DFT results

Task: estimate the DFT-r2SCAN result for SrScAu (No. 129).
Answer: volume-specific absorption cross-section σ_abs/V of a small sphere in H₂O (400–700 nm) 28 μm²/μm³ and volume-specific absorption cross-section σ_abs/V of a small sphere in H₂O (700–1350 nm) 7.8 μm²/μm³